First-principles data

Fm-3m LaSb(100) on Fm-3m TiN(100) was studied in r2SCAN+rVV10, where its work of separation equals 0.867 J/m², its shortest distance across equals 2.91 Å and its contact potential equals 1.13 eV. BaCu2CdF8 in I422 was studied in r2SCAN+U, where its nearest neighbours (Cu–F) equals 1.89 Å, its nearest neighbours (Cd–F) equals 2.35 Å and its nearest neighbours (Ba–F) equals 2.63 Å. ScFeNiGe2 in #119 was studied in r2SCAN + spin-orbit coupling, where its orbital moments (spins along c, Ni) equals -0.001 μB and its orbital moments (spins along [110], Ni) equals -0.004 μB. Ba5Bi3 in P63/mcm was studied in r2SCAN+rVV10, where its mean linear thermal expansion (100 K) equals 17.6 ppm/K, its mean linear thermal expansion (200 K) equals 18.5 ppm/K, its mean linear thermal expansion (300 K) equals 18.7 ppm/K and its mean linear thermal expansion (400 K) equals 18.8 ppm/K. YZr3C2S2 in #156 was studied in r2SCAN, where its reflectance (450 nm) equals 38 %, its reflectance (550 nm) equals 36 %, its reflectance (633 nm) equals 40 % and its reflectance (650 nm) equals 42 %. In experiments on unstrained YSi (Cmcm), the band gap is 0 eV (metallic, no gap). Within optPBE-vdW, CrB-type YSi (-4.5% [010] uniaxial strain) is found to have a calculated band gap of 0.00 eV. Within r2SCAN+rVV10, ScWAs3 in #2 is found to have a net moment of 0.00 μB/atom. Ca2LuSbO6 in #148 was studied in r2SCAN shifted to the HSE06 gap, where its refractive index at 589 nm (across c) equals 1.91 and its refractive index at 589 nm (along c) equals 1.88. Within MACE-MPA-0 (machine-learned potential), CoSiN2 in #194 is found to have an elastic constant C44 of 63.30 GPa, a Poisson's ratio (Hill average) of 0.391, a longitudinal speed of sound in a polycrystal of 7.630 km/s, a transverse speed of sound in a polycrystal of 3.232 km/s and an elastic Debye temperature of 509.9 K. Within r2SCAN, the point defect H_i^{0} in CaSc2In9 in #123 (24-atom simulation cell) is found to have a density of states within about 0.4 eV of the Fermi level of 0.423 states/eV per atom. Ag6AuSb in #123 was studied in r2SCAN, where its mean interband ε2 from 800 to 2500 nm equals 44. stannite Cu2ZnGeS4 in I-42m was studied in r2SCAN, where its lattice thermal conductivity along a at 300 K by the Boltzmann equation in r2SCAN equals 9.76 W/(m K), its lattice thermal conductivity along b at 300 K by the Boltzmann equation in r2SCAN equals 9.76 W/(m K), its lattice thermal conductivity along c at 300 K by the Boltzmann equation in r2SCAN equals 8.49 W/(m K), its free path beyond which half of the heat is carried at 300 K by the Boltzmann equation in r2SCAN equals 171.0 nm, its mean lattice thermal conductivity with one isotope of each element at 300 K by the Boltzmann equation in r2SCAN equals 9.44 W/(m K) and its share of the heat-carrying phonons' scattering that is by four-phonon collisions at 300 K by the Boltzmann equation in r2SCAN equals 13.7 %. Within r2SCAN, Ni3In2Sn in #155 (remark: doubtful) is found to have an energy of mixing from NiSn and NiIn in the P63/mmc structure of -5.981 meV/atom. Within r2SCAN, Ti2FePdCu2Al2 in #115 is found to have a field gradient Vzz (Pd) of -0.84 ×10²¹ V/m², a field gradient's asymmetry (Pd) of 0.00, a quadrupole coupling size (Pd) of 13.4 MHz, a highest NQR line (Pd) of 4.03 MHz, a field gradient Vzz (Al) of -0.43 ×10²¹ V/m² and a field gradient's asymmetry (Al) of 0.32. Y2PdTe3 in #62 was studied in r2SCAN+rVV10, where its electrons per atom (filled shells, Y 4d) equals 1.9, its electrons per atom (filled shells, Pd 4d) equals 9.4, its band centre from the valence band top (filled shells, Pd 4d) equals -3.07 eV, its electrons per atom (filled shells, Te 5s) equals 1.7, its band centre from the valence band top (filled shells, Te 5s) equals -11.74 eV and its electrons per atom (filled shells, Te 5p) equals 4.5. SrCu2P4 in I4/mmm was studied in r2SCAN, where its mean Bader basin volume (Sr) equals 19.8 Å³, its mean Bader basin volume (Cu) equals 14.1 Å³ and its mean Bader basin volume (P) equals 20.2 Å³. Within r2SCAN+rVV10 with HSE06 band edges, Cmc21 WP2(111) on F-43m AlAs(110) (remark: this method failed a lab check: a barrier's change between two metals on one substrate) is found to have an electron barrier of 1.04 eV and a hole barrier of 0.94 eV. Li2LaNpO2Te2 in #99 was studied in r2SCAN, where its electron density of states mass equals 1.5 m_e, its effective density of conduction states at 300 K equals 4.8e+19 per cm³, its distance to the next conduction band of its spin equals 0.03 eV, its hole mass equals 20 m_e, its hole density of states mass equals 16 m_e and its effective density of valence states at 300 K equals 1.7e+21 per cm³. MgTiZnGa in #47 was studied in r2SCAN, where its shear modulus equals 63.3 GPa, its Young's modulus equals 154 GPa, its Poisson ratio equals 0.22, its density equals 5.36 g/cm³, its hydrostatic bulk modulus equals 90.1 GPa and its universal anisotropy index equals 0.70. Within PBEsol, Mg2CdSe2Te in #36 is found to have a volume of 28.8 Å³/atom. HfCu2Au in #59 was studied in r2SCAN, where its quadrupole coupling size (Cu) equals 8.53 MHz and its highest NQR line (Cu) equals 4.39 MHz. FeIn2AlO6 in #187 was studied in r2SCAN+U (remark: the magnetic order is undecided), where its largest atomic moment equals 3.86 μB, its magnetisation equals 0.17 T and its lead of parallel spins over the best other order equals -203.8 meV per magnetic atom. Within r2SCAN, HfZrO4 in I41md (at 300 K) is found to have a lattice thermal conductivity within one 100 nm grain (a) of 8.2 W/(m K), a lattice thermal conductivity within one 100 nm grain (b) of 8.2 W/(m K) and a lattice thermal conductivity within one 100 nm grain (c) of 11 W/(m K). Experimentally, LiOH·H2O (C2/m) has a refractive index of 1.46 (monoclinic, at 589 nm, least principal value, 298 K). LiOH·H2O in C2/m was studied in r2SCAN+rVV10 shifted to the HSE06 gap, where its refractive index at long wavelengths equals 1.49, its electronic permittivity equals 2.21, its refractive index at 589 nm equals 1.50, its birefringence at long wavelengths equals 0.059, its birefringence at 589 nm equals 0.062 and its Abbe number equals 77. CuSbSe(100) surface in #62 (outermost layer CuSe, subsurface Sb) was studied in r2SCAN, where its tensile surface stress averaged over directions equals -0.1 N/m. chalcopyrite CuAlS2 was studied in r2SCAN, where its strongest Raman line equals 319 cm-1, its strongest Raman line percent of area equals 48, its strongest Raman line efficiency equals 820 ×10⁻⁹ per cm per sr, its total Raman efficiency equals 1700 ×10⁻⁹ per cm per sr and its mean electronic permittivity equals 6.00. Within r2SCAN, ZrCuGaGe in P4/nmm is found to have a highest NQR line (Ge) of 10.1 MHz. Cs2PtCl4F2 in I4/mmm was studied in r2SCAN+rVV10 shifted to the HSE06 gap, where its refractive index at long wavelengths equals 1.80, its electronic permittivity equals 3.25, its refractive index at 589 nm equals 1.85, its birefringence at long wavelengths equals 0.166, its birefringence at 589 nm equals 0.201 and its Abbe number equals 23. TmAuGe in #186 was studied in r2SCAN (remark: metallic, and in good metals electrons carry most of the heat), where its bulk over shear modulus equals 2.08, its longitudinal sound speed equals 3.81 km/s, its transverse sound speed equals 2.06 km/s, its mean sound speed equals 2.30 km/s, its Debye temperature equals 252 K and its minimum lattice thermal conductivity equals 0.60 W/(m K). Within r2SCAN, AgGa2ZrO6 in #14 is found to have an energy of formation of -2.12 eV/atom. Within r2SCAN, the 193Ir Mössbauer resonance in Zr3CoIr in #12 is found to have an isomer shift against Ir metal (Ir) of 2.10 mm/s. Within r2SCAN, Ni21In2P6 in #225 is found to have an electrons per atom (filled shells, P 3p) of 3.8 and a band centre from the Fermi level (filled shells, P 3p) of -6.13 eV.